Calculated properties

## Ba2NbO6Sc (space group No. 123)
r2SCAN results
volume of the conventional unit cell: 140.7 Å³
number of formula units Z: 1
volume per atom: 14.07 Å³

## Li5NaSb2 (space group No. 156)
LDA results
volume of the conventional unit cell: 160.1 Å³
number of formula units Z: 1

## ordered CuAlSe0.5S1.5 (space group No. 5)
HSE06 results
volume of the conventional unit cell (16 atoms): 311.0 Å³
volume per atom: 19.44 Å³

## WNbCSi (space group Pmm2)
r2SCAN results
volume of the conventional unit cell (Z = 1): 54.44 Å³

## ordered Hf1.5Zr0.5N (space group No. 38)
PBEsol results
volume of the conventional unit cell: 182.4 Å³
number of atoms in the cell: 12
volume per atom: 15.20 Å³

## L12 GeMn3 (space group No. 221)
r2SCAN results
volume of the conventional unit cell: 55.28 Å³
number of formula units Z: 1
volume per atom: 13.82 Å³

## chalcopyrite BCuS2
r²SCAN+rVV10 results
volume of the conventional unit cell (Z = 4): 222.7 Å³
volume per atom: 13.92 Å³

## Hg3Te4Zn (space group No. 160)
PBEsol results
volume of the conventional unit cell (hexagonal axes): 787.8 Å³
number of formula units Z: 3
volume per atom: 32.82 Å³

## BaCuScSeTe2 (space group No. 36)
PBEsol results
volume of the conventional unit cell (24 atoms): 645.9 Å³

## AlCrO3 (space group No. 155)
r²SCAN+U results
volume of the conventional unit cell (hexagonal axes): 273.3 Å³
number of atoms in the cell: 30

## AlTaZr (space group No. 194)
PET-OMAD-S (machine-learned potential) results
volume of the conventional unit cell: 109.3 Å³
number of formula units Z: 2
volume per atom: 18.22 Å³

## CdCsLaSe3 (space group No. 63)
r²SCAN+rVV10 results
volume of the conventional unit cell (24 atoms): 801.6 Å³
volume per atom: 33.40 Å³

## N3TiZr2 (space group No. 71)
PET-OMat-S (machine-learned potential) results
volume of the conventional unit cell: 136.5 Å³
number of atoms in the cell: 12

## chalcopyrite CdGeP2
vdW-DF2 results
volume of the conventional unit cell (16 atoms): 401.3 Å³

## LaSb3Te6 (space group No. 11)
r²SCAN+rVV10 results
volume of the conventional unit cell (Z = 2): 687.4 Å³
volume per atom: 34.37 Å³

## Ir2Ni2Ge3Si (space group Pm)
r2SCAN results
volume of the conventional unit cell (8 atoms): 114.9 Å³
volume per atom: 14.36 Å³